Calculated properties

## CoAuS$_2$ (cobalt gold sulfide) [R$\bar{3}$m], holes in the valence band
HSE06 with spin–orbit coupling results
Seebeck coefficient S at T = 600 K and doping concentration 1e+18 cm⁻³: 535 μV K⁻¹
Seebeck coefficient S at T = 600 K and doping concentration 1e+19 cm⁻³: 340 μV K⁻¹
Seebeck coefficient S at T = 600 K and doping concentration 1e+20 cm⁻³: 172 μV K⁻¹
Seebeck coefficient S at T = 600 K and doping concentration 1e+21 cm⁻³: 70 μV K⁻¹

## TeF$_4$ [P2$_1$2$_1$2$_1$], electron carriers
r2SCAN with spin–orbit coupling results
Seebeck coefficient S at T = 600 K and doping concentration 1e+18 cm⁻³: -722 μV K⁻¹
Seebeck coefficient S at T = 600 K and doping concentration 1e+19 cm⁻³: -523 μV K⁻¹
Seebeck coefficient S at T = 600 K and doping concentration 1e+20 cm⁻³: -328 μV K⁻¹
Seebeck coefficient S at T = 600 K and doping concentration 1e+21 cm⁻³: -146 μV K⁻¹

## Hf3Ir5B2 [P4/mbm], holes
r2SCAN with spin–orbit coupling results
remark: The undoped crystal's own electrons and holes change the coefficient by 10 μV/K or more up to 10²¹ per cm³ at 300 K, up to 10²¹ at 600 K and up to 10²¹ at 900 K, and the second set's often at heavier doping and lower temperature too. Those values, of which some even have their sign reversed, hang on the overlap, and on giving electrons and holes the same relaxation time. r2SCAN can close a real gap. HSE06 gives these bands no gap
Seebeck coefficient S at T = 600 K and doping concentration 1e+18 cm⁻³: -2 μV K⁻¹
Seebeck coefficient S at T = 600 K and doping concentration 1e+19 cm⁻³: -2 μV K⁻¹
Seebeck coefficient S at T = 600 K and doping concentration 1e+20 cm⁻³: -2 μV K⁻¹
Seebeck coefficient S at T = 600 K and doping concentration 1e+21 cm⁻³: -2 μV K⁻¹

## BaMg$_2$Sn$_2$ intermetallic [P4/nmm], electron carriers
r2SCAN with spin–orbit coupling results
remark: The undoped crystal's own electrons and holes change the coefficient by 10 μV/K or more up to 10²⁰ per cm³ at 300 K, up to 10²⁰ at 600 K and up to 10²¹ at 900 K, and the second set's often at heavier doping and lower temperature too. Those values, of which some even have their sign reversed, hang on the overlap, and on giving electrons and holes the same relaxation time. r2SCAN can close a real gap. HSE06 gives these bands no gap
Seebeck coefficient S at T = 600 K and doping concentration 1e+21 cm⁻³: 0 μV K⁻¹

## ZnAu$_2$(CN)$_8$·8H$_2$O [P$\bar{1}$], holes in the valence band
HSE06 with spin–orbit coupling results
remark: The holes are so heavy that they may hop rather than move in bands, which the calculation assumes
Seebeck coefficient S at T = 600 K and doping concentration 1e+18 cm⁻³: 717 μV K⁻¹
Seebeck coefficient S at T = 600 K and doping concentration 1e+19 cm⁻³: 518 μV K⁻¹
Seebeck coefficient S at T = 600 K and doping concentration 1e+20 cm⁻³: 318 μV K⁻¹
Seebeck coefficient S at T = 600 K and doping concentration 1e+21 cm⁻³: 97 μV K⁻¹

## Rb$_2$CuVS$_4$ (rubidium copper vanadium sulfide) [Fddd], holes in the valence band
r2SCAN with spin–orbit coupling results
remark: The undoped crystal's own electrons and holes change the coefficient by 10 μV/K or more up to 10¹⁸ per cm³ at 900 K, and the second set's often at heavier doping and lower temperature too. Those values hang on the gap, and on giving electrons and holes the same relaxation time. r2SCAN usually makes a gap too narrow
Seebeck coefficient S at T = 600 K and doping concentration 1e+18 cm⁻³: 769 μV K⁻¹
Seebeck coefficient S at T = 600 K and doping concentration 1e+19 cm⁻³: 570 μV K⁻¹
Seebeck coefficient S at T = 600 K and doping concentration 1e+20 cm⁻³: 372 μV K⁻¹
Seebeck coefficient S at T = 600 K and doping concentration 1e+21 cm⁻³: 177 μV K⁻¹

## C$_2$H$_3$CuN$_4$ [P2$_1$/c], electron carriers
HSE06 with spin–orbit coupling results
Seebeck coefficient S at T = 600 K and doping concentration 1e+18 cm⁻³: -679 μV K⁻¹
Seebeck coefficient S at T = 600 K and doping concentration 1e+19 cm⁻³: -480 μV K⁻¹
Seebeck coefficient S at T = 600 K and doping concentration 1e+20 cm⁻³: -284 μV K⁻¹
Seebeck coefficient S at T = 600 K and doping concentration 1e+21 cm⁻³: -101 μV K⁻¹

## chalcopyrite GaAs$_{0.5}$P$_{0.5}$, holes in the valence band
r2SCAN with spin–orbit coupling results
Seebeck coefficient S at T = 600 K and doping concentration 1e+18 cm⁻³: 582 μV K⁻¹
Seebeck coefficient S at T = 600 K and doping concentration 1e+19 cm⁻³: 386 μV K⁻¹
Seebeck coefficient S at T = 600 K and doping concentration 1e+20 cm⁻³: 207 μV K⁻¹
Seebeck coefficient S at T = 600 K and doping concentration 1e+21 cm⁻³: 79 μV K⁻¹

## AgMoO$_3$F [P2$_1$/m], electron carriers
HSE06 with spin–orbit coupling results
Seebeck coefficient S at T = 600 K and doping concentration 1e+18 cm⁻³: -736 μV K⁻¹
Seebeck coefficient S at T = 600 K and doping concentration 1e+19 cm⁻³: -538 μV K⁻¹
Seebeck coefficient S at T = 600 K and doping concentration 1e+20 cm⁻³: -344 μV K⁻¹
Seebeck coefficient S at T = 600 K and doping concentration 1e+21 cm⁻³: -176 μV K⁻¹

## Ba$_3$InB$_9$O$_{18}$ [P6$_3$/m], holes in the valence band
HSE06 with spin–orbit coupling results
Seebeck coefficient S at T = 600 K and doping concentration 1e+18 cm⁻³: 758 μV K⁻¹
Seebeck coefficient S at T = 600 K and doping concentration 1e+19 cm⁻³: 560 μV K⁻¹
Seebeck coefficient S at T = 600 K and doping concentration 1e+20 cm⁻³: 362 μV K⁻¹
Seebeck coefficient S at T = 600 K and doping concentration 1e+21 cm⁻³: 165 μV K⁻¹

## Ag2PdF6 [P42/mnm], electrons
r2SCAN with spin–orbit coupling results
remark: The undoped crystal's own electrons and holes change the coefficient by 10 μV/K or more up to 10¹⁹ per cm³ at 900 K, and the second set's often at heavier doping and lower temperature too. Those values hang on the gap, and on giving electrons and holes the same relaxation time. r2SCAN usually makes a gap too narrow
Seebeck coefficient S at T = 600 K and doping concentration 1e+18 cm⁻³: -702 μV K⁻¹
Seebeck coefficient S at T = 600 K and doping concentration 1e+19 cm⁻³: -507 μV K⁻¹
Seebeck coefficient S at T = 600 K and doping concentration 1e+20 cm⁻³: -308 μV K⁻¹
Seebeck coefficient S at T = 600 K and doping concentration 1e+21 cm⁻³: -114 μV K⁻¹

## α-Al2O3 [R-3c], electrons
r2SCAN with spin–orbit coupling results
Seebeck coefficient S at T = 600 K and doping concentration 1e+18 cm⁻³: -464 μV K⁻¹
Seebeck coefficient S at T = 600 K and doping concentration 1e+19 cm⁻³: -270 μV K⁻¹
Seebeck coefficient S at T = 600 K and doping concentration 1e+20 cm⁻³: -104 μV K⁻¹